Sr2Zn7F18 in P-1, No. 2
functional: DFT (r2SCAN)
mean Bader basin volume (Sr): 17.3 Å³
mean Bader basin volume (Zn): 8.5 Å³
mean Bader basin volume (F): 12.9 Å³

Au2GaSn in Pmmn, No. 59
functional: DFT (r2SCAN)
mean Bader basin volume (Au): 23.2 Å³
mean Bader basin volume (Ga): 15.1 Å³
mean Bader basin volume (Sn): 21.6 Å³

Ba2RhZn in R3m, No. 160
functional: r²SCAN+rVV10
mean Bader basin volume (Ba): 45.0 Å³
mean Bader basin volume (Rh): 30.3 Å³
mean Bader basin volume (Zn): 20.7 Å³

PtRh2Te6 in P-31m, No. 162
functional: r²SCAN+rVV10
mean Bader basin volume (Pt): 20.9 Å³
mean Bader basin volume (Rh): 17.8 Å³
mean Bader basin volume (Te): 27.1 Å³

CeY3Ru3 in R3m
functional: DFT (r2SCAN)
mean Bader basin volume (Ce): 21.4 Å³
mean Bader basin volume (Y): 16.7 Å³
mean Bader basin volume (Ru): 27.3 Å³

Hf6Rh5Pd in Immm, No. 71
functional: DFT (r2SCAN)
mean Bader basin volume (Hf): 13.5 Å³
mean Bader basin volume (Rh): 21.4 Å³
mean Bader basin volume (Pd): 21.1 Å³

PaV3O6 in R3
functional: r²SCAN+U
mean Bader basin volume (Pa): 15.9 Å³
mean Bader basin volume (V): 9.0 Å³
mean Bader basin volume (O): 12.4 Å³

LaPd3Ga in Imma, No. 74
functional: DFT (r2SCAN)
mean Bader basin volume (La): 22.2 Å³
mean Bader basin volume (Pd): 21.0 Å³
mean Bader basin volume (Ga): 15.1 Å³

MnNi4Ga in C2/m
functional: DFT (r2SCAN)
mean Bader basin volume (Mn): 10.2 Å³
mean Bader basin volume (Ni): 11.6 Å³
mean Bader basin volume (Ga): 11.6 Å³

Rh3Pd2B2 in C2/m
functional: DFT (r2SCAN)
mean Bader basin volume (Rh): 14.2 Å³
mean Bader basin volume (Pd): 14.7 Å³
mean Bader basin volume (B): 6.4 Å³

MgNbCo2 in P4/mmm, No. 123
functional: DFT (r2SCAN)
mean Bader basin volume (Mg): 5.8 Å³
mean Bader basin volume (Nb): 14.2 Å³
mean Bader basin volume (Co): 19.4 Å³

Ba2PdSn2 in C2/m, No. 12
functional: DFT (r2SCAN)
mean Bader basin volume (Ba): 30.8 Å³
mean Bader basin volume (Pd): 27.6 Å³
mean Bader basin volume (Sn): 37.9 Å³

KSnO2 in P-1, No. 2
functional: DFT (r2SCAN)
mean Bader basin volume (K): 19.6 Å³
mean Bader basin volume (Sn): 18.8 Å³
mean Bader basin volume (O): 15.9 Å³

BaBiAs2 in C2/m, No. 12
functional: r²SCAN+rVV10
mean Bader basin volume (Ba): 28.1 Å³
mean Bader basin volume (Bi): 31.8 Å³
mean Bader basin volume (As): 31.1 Å³

Ru4PdAl5 in P4/mmm, No. 123
functional: DFT (r2SCAN)
mean Bader basin volume (Ru): 22.0 Å³
mean Bader basin volume (Pd): 20.6 Å³
mean Bader basin volume (Al): 5.2 Å³

Sr2Pd6Ge in C2/m, No. 12
functional: DFT (r2SCAN)
mean Bader basin volume (Sr): 17.1 Å³
mean Bader basin volume (Pd): 20.3 Å³
mean Bader basin volume (Ge): 15.7 Å³

PrCr2Si2C in P4/mmm, No. 123
functional: DFT (r2SCAN)
mean Bader basin volume (Pr): 18.5 Å³
mean Bader basin volume (Cr): 10.4 Å³
mean Bader basin volume (Si): 18.8 Å³
mean Bader basin volume (C): 11.4 Å³

La4Bi2O in I4/mmm, No. 139
functional: r²SCAN+rVV10
mean Bader basin volume (La): 26.0 Å³
mean Bader basin volume (Bi): 45.1 Å³
mean Bader basin volume (O): 13.5 Å³

RbAuHfTe3 in P2_1/m, No. 11
functional: r²SCAN+rVV10
mean Bader basin volume (Rb): 28.1 Å³
mean Bader basin volume (Au): 24.1 Å³
mean Bader basin volume (Hf): 14.7 Å³
mean Bader basin volume (Te): 40.2 Å³

Ti4Ir3Pd in Pmma, No. 51
functional: DFT (r2SCAN)
mean Bader basin volume (Ti): 9.3 Å³
mean Bader basin volume (Ir): 21.6 Å³
mean Bader basin volume (Pd): 18.4 Å³

ZnP4O11 (zinc ultraphosphate) in P-1, No. 2
functional: DFT (r2SCAN)
mean Bader basin volume (Zn): 8.7 Å³
mean Bader basin volume (P): 2.9 Å³
mean Bader basin volume (O): 16.1 Å³

Nb5Pt3 in Cmmm, No. 65
functional: DFT (r2SCAN)
mean Bader basin volume (Nb): 14.7 Å³
mean Bader basin volume (Pt): 20.4 Å³

Li3CrO4 in Pc
functional: r²SCAN+U
mean Bader basin volume (Li): 3.0 Å³
mean Bader basin volume (Cr): 7.5 Å³
mean Bader basin volume (O): 16.6 Å³

Cu6Zn2Si in C2/m, No. 12
functional: DFT (r2SCAN)
mean Bader basin volume (Cu): 11.8 Å³
mean Bader basin volume (Zn): 11.7 Å³
mean Bader basin volume (Si): 13.7 Å³